crystal  symmetry  case  method  remark  result
Sc5Ge3  P63/mcm  -  r2SCAN  -  mean linear thermal expansion at 300 K 10.7 ppm/K; mean linear thermal expansion from 300 to 1000 K 11.5 ppm/K; fully quasi harmonic thermal expansion at 300 K 11.2 ppm/K; electrons part of thermal expansion 0.2 ppm/K; mean Gruneisen parameter at 300 K 1.44; thermal pressure at 300 K 2.8 MPa/K
orthorhombic CsAgCuTaTe4  Pma2, orthorhombic  -  r2SCAN  -  shear modulus 9 GPa; Young's modulus 21 GPa
cryolite-type Na3CuF6  -  -  r2SCAN+U  the magnetic order is undecided  magnetic moment 0.20 μB per atom
tetragonal Sr2FeZrO6  P4/mmm, tetragonal  -  r2SCAN+U  -  electrons per atom (filled shells, Fe 3d) 5.6; band centre from the Fermi level (filled shells, Fe 3d) -6.27 eV; electrons per atom (filled shells, Zr 4d) 1.8; band centre from the Fermi level (filled shells, Zr 4d) -3.74 eV; electrons per atom (filled shells, O 2p) 5.1; band centre from the Fermi level (filled shells, O 2p) -2.60 eV
orthorhombic Ni12Zn9Sn2Ge  Pmm2, orthorhombic  -  r2SCAN  -  formation energy -0.21 eV per atom
hexagonal Nb4AuSiC2  P-6m2, hexagonal  -  r2SCAN  -  interband ε2 (3 eV) 19; interband ε2 (5 eV) 10
tetragonal BaLuCuAlO5  P4mm, tetragonal  constrained to the BaLuCuFeO5 lattice  r2SCAN  -  reflectance at 589 nm 6.634 %; refractive index at 589 nm 1.678; extinction coefficient at 589 nm 0.131; refractive index at 193 nm 2.316; extinction coefficient at 193 nm 0.486
triclinic Li2AgAuP4  P1, triclinic  2:2 superlattice  PBEsol  -  formation energy -0.31 eV per atom
Ca2ZrMnO6  Fm-3m  -  r2SCAN  not the ground state  lowest optical phonon at the zone centre (negative if imaginary) -209.3 cm⁻¹
orthorhombic CaCuF4  Cmc2_1, orthorhombic  -  r2SCAN  -  distance to the next valence band of its spin 0.00 eV
orthorhombic TaNbPd6  Pmm2, orthorhombic  1:1 superlattice  HSE06  -  calculated band gap 0.00 eV
Co3Si  Pm-3m  +0.75% biaxial strain in the (111) plane  r2SCAN  -  lowest optical phonon at the zone centre (negative if imaginary) 190.1 cm⁻¹
rhombohedral Fe3SnGe  R-3m, rhombohedral  (01-12) surface, outermost layer FeGe, subsurface 2 Fe  r2SCAN  -  tensile surface stress averaged over directions 0.9 N/m
cubic Ru2TiGe  Fm-3m, cubic  -  r2SCAN  -  gap slope with pressure -7.6 meV/GPa; calculated gap slope with log volume 1.90 eV; calculated least direct gap slope with log volume -0.96 eV; hydrostatic bulk modulus 248 GPa
orthorhombic HfP2O7  Pnnm, orthorhombic  -  r2SCAN  -  distance to the next valence band 0.00 eV
La4Ni3O8  I4/mmm  -  PBEsol+U  without LO-TO splitting  highest zone-center phonon 510 cm⁻¹